Computed values

PtNiCuS₄ [Imma] by r2SCAN + SOC => spin magnetization 0.10 T